Simulation summary

| crystal | symmetry | system | functional | remark | result |
|---|---|---|---|---|---|
| Al5CoY | P4/mmm | - | PBEsol | - | bulk modulus B0 100 GPa |
| CrLa2LiO6 | P-1 | - | r2SCAN+U | - | effective valence band density of states (300 K) 8.9e+20 cm^-3; energy separation to the next valence band of the same spin 0.03 eV; energy separation between the spin-up and spin-down valence-band maxima 1.28 eV |
| Sn2RbCl5 | I4/mcm | - | r2SCAN+rVV10 | - | rubidium electric field gradient (Vzz) 0.83 ×10²¹ V/m²; quadrupole asymmetry parameter for rubidium 0.00; modulus of the rubidium nuclear quadrupole coupling e²Qq/h 2.67 MHz; highest Rb NQR frequency 1.34 MHz; tin electric field gradient (Vzz) 14.3 ×10²¹ V/m²; quadrupole asymmetry parameter for tin 0.76 |
| VGe | Pm-3m | NSP calculation | r²SCAN | - | volume 14 A^3/atom |
| (0 0 1)-oriented MnSb2F12 surface | P-1 | terminated by F over F, F and Sb, from the bulk band edges | HSE06 | - | surface electron affinity (EA) 5.5 eV |
| Au3CoLa4 | P4/mmm | - | r²SCAN | - | Bader partial charge averaged over La sites 1.39 e; Bader partial charge averaged over Co sites -1.17 e; Bader partial charge averaged over Au sites -1.46 e |
| Sn2Pb4S2TeSe3 | C2 | - | HSE06 | doubtful | electron effective mass m* 0.14 m_e |
| YScZn2 | P4/mmm | - | r²SCAN | - | spectral reflectance R(λ) at 450 nm 46 %; spectral reflectance R(λ) at 550 nm 48 %; spectral reflectance R(λ) at 633 nm 51 %; spectral reflectance R(λ) at 650 nm 51 % |